{"compound": "zirconium titanium nitride (Zr3TiN4)", "space_group": "Pm-3m, #221", "method": "r²SCAN", "bulk modulus [GPa]": 262}
{"compound": "barium titanium tantalum sulfide (Ba2TiTaS6)", "space_group": "R-3m, #166", "method": "r²SCAN", "energy above hull [meV/atom]": 30, "cohesive energy [eV/atom]": 5.30, "density [g/cm³]": 4.97, "formation energy with spin-orbit coupling [eV/atom]": -1.850}
{"compound": "crystalline Mo3VC4/ZrO2, interfacial oxygen 2 nm⁻²", "method": "r2SCAN with HSE06 band edges", "remark": "a learned potential made the glass; doubtful", "hole barrier [eV]": 4.012}
{"compound": "ZrAuAl intermetallic", "space_group": "F-43m, #216", "method": "HSE06", "theoretical least direct gap [eV]": 0.86, "theoretical band gap with spin-orbit coupling [eV]": 0.74, "theoretical least direct gap with spin-orbit coupling [eV]": 0.74}
{"compound": "SrAg5(0001) [P6/mmm]/B6P(0001) [R-3m] interface", "method": "r2SCAN+rVV10", "remark": "this method failed a lab check: work of separation", "work of separation [J/m²]": 2.36}
{"compound": "Ta(110) on SiC(10−10) (4H structure)", "method": "r2SCAN+rVV10", "spacing [Å]": 1.64}
{"compound": "FeRh(100) [Pm-3m]/CaO2(001) [I4/mmm] interface", "method": "r2SCAN+rVV10", "shortest distance across [Å]": 1.84, "interface dipole [eV]": -1.64}
{"compound": "W3NbGeSi7", "space_group": "P4mm", "method": "rVV10", "theoretical band gap [eV]": 0.0}
{"compound": "LaAlO3(10-14) [R-3c]/AlP(110) [F-43m]", "method": "r2SCAN+rVV10 with HSE06 band edges", "valence offset (film less substrate) [eV]": -3.17, "conduction offset (film less substrate) [eV]": -0.19}
{"compound": "Pd7Au intermetallic", "space_group": "Fm-3m, #225", "method": "r²SCAN", "density [g/cm³]": 12.79, "energy above competing phases [meV/atom]": 5, "cohesive energy [eV/atom]": 4.04, "states at Fermi level [per eV per atom]": 1.23}
{"compound": "Zr3Zn4Al2 intermetallic", "space_group": "C2/m, #12", "method": "r²SCAN", "bulk modulus [GPa]": 116}
{"compound": "zinc indium tin oxide (ZnIn2SnO6)", "space_group": "R-3, #148", "method": "SCAN+rVV10", "volume [Å³ per atom]": 12}
{"compound": "Nb6CrGa", "space_group": "Pm-3", "method": "r²SCAN", "net magnetic moment [μB per atom]": 0.1}
{"compound": "rubidium gold oxide (Rb4Au2O)", "space_group": "C2/m, #12", "method": "mBEEF", "remark": "doubtful: it includes the strain energy of another functional's geometry", "formation energy [eV per atom]": -0.7}
{"compound": "Pt3In2Sn intermetallic", "space_group": "Cmcm, #63", "method": "r²SCAN", "unscreened plasma energy of free electrons [eV]": 6.43, "least unscreened plasma energy over polarisations [eV]": 5.31, "lowest plasmon [eV]": 12.31, "plasmonic quality −ε1/ε2 at 633 nm": 0.64, "sunlight absorbed by an opaque piece [%]": 35, "daylight through a 10 nm film [%]": 38}
{"compound": "barium calcium tantalum nitride (BaCaTaN3)", "space_group": "C2/c, #15", "method": "HSE06", "theoretical band gap [eV]": 3.1}
{"compound": "CoAl (cobalt monoaluminide)", "space_group": "P3m1, #156", "system": "(11-20) surface plane, 5.3 Å film", "method": "PBEsol+DMFT", "largest lasting moment of a d shell in the paramagnet [μB]": 1.103, "largest instantaneous moment of a d shell [μB]": 1.669, "mass enhancement of the quasiparticles": 2.560}
{"compound": "Pb5S4Te", "space_group": "R-3m", "method": "HISS", "volume [Å³ per atom]": 28}
{"compound": "rubidium thallium lead bromide (RbTlPbBr6)", "space_group": "P312, #149", "method": "HSE06", "theoretical least direct gap [eV]": 2.48, "theoretical band gap with spin-orbit coupling [eV]": 2.07, "theoretical least direct gap with spin-orbit coupling [eV]": 2.42}
{"compound": "Zn6Te5Se", "space_group": "Cm, #8", "method": "Stillinger-Weber (force field)", "volume [Å³ per atom]": 27}
{"compound": "La3Au3Bi4 intermetallic", "space_group": "I-43d, #220", "system": "gold-site vacancy (VAu), in the growth that favours it most", "method": "r2SCAN+rVV10 with HSE06 band edges", "formation energy with Fermi level in mid gap [eV]": 0.29}
{"compound": "LaNi3Ga4 intermetallic", "space_group": "P4/mmm, #123", "method": "r²SCAN", "absorption of a small sphere in water (400 to 700 nm) [μm²/μm³]": 20, "absorption of a small sphere in water (700 to 1350 nm) [μm²/μm³]": 5.0}
{"compound": "Fe4Ni3Pt intermetallic", "space_group": "Pmma, #51", "method": "r²SCAN", "site moments (Pt) [μB]": 0.34}
{"compound": "yttrium aluminum sulfide (Y2AlS)", "space_group": "Cmcm, #63", "system": "(0 1 0) surface plane", "method": "r²SCAN", "work function [eV]": 2.9}